r2SCAN gives ZnSiAsP in Cc (remark: signs depend on the cell's orientation) a piezoelectric constant e31 of 0.13 C/m², a piezoelectric constant e32 of -0.12 C/m², a piezoelectric constant e33 of 0.00 C/m² and a piezoelectric constant e35 of -0.01 C/m².
r2SCAN predicts that Ba2Zn3Al4Si in P-4m2 has a worst-axis resistivity scaling figure of merit ρ_0 × λ of 45.5 ×10⁻¹⁶ Ω m².
r2SCAN gives reedmergnerite (NaSi₃BO₈) an elastic modulus c24 of -33.7 GPa, an elastic modulus c25 of 6.2 GPa, an elastic modulus c26 of -12.8 GPa, an elastic modulus c34 of -21.7 GPa, an elastic modulus c35 of 6.5 GPa and an elastic modulus c36 of 6.0 GPa.
r2SCAN + SOC predicts that Fe2Ge in P-3m1 has a spin-only saturation magnetization μ₀M_s of 1.46 T.
r2SCAN+rVV10 gives Rb4OIBr in Cmcm a Rb–O nearest-neighbor distance of 2.66 angstrom, a Rb–Br nearest-neighbor distance of 3.62 angstrom and a Rb–I nearest-neighbor distance of 3.62 angstrom.
r2SCAN+rVV10 gives Cu₂AgP₂ in Cmcm an enthalpy of formation of 0.16 eV/atom.
the study of a defect (r2SCAN, along one configuration coordinate) predicts that an As substitutional on Se (As_Se) in enargite-type Cu₃PSe₄ has a room-temperature linewidth of the acceptor emission band of 0.14 eV.
r2SCAN with HSE06 band edges gives a vacant N site (Va_N) in La₂NBr₂F in Ibam (remark: further charges may be stable) a no. of unpaired electrons for defect charge +3 of 0.00, a no. of unpaired electrons for defect charge +2 of 1 and a no. of unpaired electrons for defect charge +1 of 0.00.
r2SCAN with HSE06 band edges predicts that a Ge substitutional on In (Ge_In) in RuIn₃ in P4₂/mnm (site 4c at 0 0.5 0) (remark: further charges may be stable) has a (0/+1) CTL above the VBM of 0.56 eV and a (0/+1) CTL below the CBM of 0.01 eV.
r2SCAN+rVV10 shifted to the HSE06 gap predicts that C₄H₅N in Pnma has a long-wavelength refractive index of 1.72, a clamped-ion dielectric permittivity ε(∞) of 2.96, a refractive index n (λ = 589 nm) of 1.75, a long-wavelength Δn of 0.188, a 589 nm birefringence of 0.208 and an Abbe value of 31.
PET-OMAD-S (machine-learned potential) gives VCr in Pm-3m a Hill shear modulus of 36.66 GPa, a VRH-averaged elastic modulus E of 103.9 GPa, a c11 of 339.9 GPa, a c12 of 144.4 GPa, a c44 of 16.30 GPa and a Hill-averaged Poisson ratio of 0.417.
r2SCAN+rVV10 gives C₂₀H₁₁F₂NO₂ in P-1 a Bader volume averaged over C sites of 9.9 Å3, a Bader volume averaged over H sites of 6.6 Å3, a Bader volume averaged over O sites of 15.6 Å3, a Bader volume averaged over N sites of 15.7 Å3 and a Bader volume averaged over F sites of 15.8 Å3.
r2SCAN predicts that Pd₆AgBi₂ in C2/m has an ε_2^inter(3 eV) of 12 and an ε_2^inter(5 eV) of 6.7.
PBEsol gives Au₈Al in C2/m an electronic density of states near the Fermi level (within about 0.2 eV) of 0.299 states/eV per atom.
r2SCAN gives PtAg₅ in Cm a Bader volume averaged over Pt sites of 19.1 Å3 and a Bader volume averaged over Ag sites of 16.4 Å3.
r2SCAN gives Al₆(BO₃)₅F₃ in P6₃/m a bulk modulus of 164 GPa.
r2SCAN+rVV10 predicts that amorphous Hf66Si25Al9 oxide (remark: a learned potential made the glass) has a volumetric mass density of 7.194 g cm⁻³, an E of 119.369 GPa, a mean cation coordination number of 5.517, a mean bond distance of 1.993 angstrom and a formation energy of -3.462 eV/atom.
SOGGA gives FePt₄Pd₃ in I4/mmm a calculated bandgap of 0.00 eV.
r2SCAN gives a neutral Hf-on-Ba antisite (Hf_Ba) (6-fold site) in Ba₂HfS₄ in P2₁/m (28-atom cell, from the pure elements) a formation energy of 4.55 eV.
MACE-MPA-0 (machine-learned potential) gives Pd₃CuGa₂ in Ibam a min. optical phonon freq. at Γ (imag. as negative) of 44.81 1/cm.
r2SCAN gives the (210) facet of inverse Heusler Fe₂CoGe a workfunction of 4.34 eV.
r2SCAN+rVV10 gives cubic ZnS(110)/MgF₂(110) a work of interfacial separation of 0.292 J m-2, a minimum distance across the interface d_min of 2.15 angstrom and an interface dipole potential of -0.0356 eV.
BLYP predicts that Sc₄AgNi₂Hg in R-3m (remark: doubtful: it includes the strain energy of another functional's geometry) has an enthalpy of formation of -0.34 eV/atom.
r2SCAN predicts that Sn₅C in P-1 has a mean atomic volume of 27.7 Å³ per atom.
r2SCAN predicts that Dy₂Zn(SO₄)₂(TeO₃)₂ in P-1 has a first moment of the normalized dysprosium partial phonon density of states of 131 1/cm, a first moment of the normalized zinc partial phonon density of states of 178 1/cm, a first moment of the normalized tellurium partial phonon density of states of 188 1/cm, a first moment of the normalized sulfur partial phonon density of states of 688 1/cm and a first moment of the normalized oxygen partial phonon density of states of 478 1/cm.
r2SCAN+rVV10 gives C10H6Br2Cl2CuI2N2 in C2/c an absolute value of the nuclear quadrupole coupling constant of chlorine of 24.6 MHz and a highest-frequency Cl NQR line of 12.6 MHz.
r2SCAN gives ZnGa8Al2 in C2/m a worst-axis resistivity scaling figure of merit ρ_0 × λ of 11.1 ×10⁻¹⁶ Ω m².
r2SCAN and r2SCAN+rVV10 predicts that SnGeSe₂ in Pmc2₁ has a total (electronic + ionic) dielectric constant of 27.3.
r2SCAN gives SrAl₄S₇ in Pmn2₁ a maximum Pockels coefficient r_max of 3.74 pm/V, a largest EO figure of merit n³r of 33.6 pm/V and a maximum electro-optic figure of merit n³r/ε (ε along the field) of 3.02 pm/V.
r2SCAN gives LaPt₃B in P4mm an optical absorption per unit volume of a small spherical particle in water between 400 and 700 nm of 12 μm²/μm³ and an optical absorption per unit volume of a small spherical particle in water between 700 and 1350 nm of 2.9 μm²/μm³.
mBEEF predicts that FePtF₆ in P-31c (spins ferromagnetic) (remark: doubtful: it includes the strain energy of another functional's geometry) has an enthalpy of formation of -1.85 eV/atom.
r2SCAN+rVV10 with HSE06 band edges gives the Ti₅Se₄(110)/SiC₂N₄(100) contact (remark: this method failed a lab check: a barrier's change between two metals on one substrate) an electron Schottky barrier of 2.35 eV and a hole Schottky barrier of 3.21 eV.